- Pt2CuZn4 (space group P21/c): r²SCAN colour parameter L* 81, colour parameter a* 1, color parameter b* 6, chroma C* 6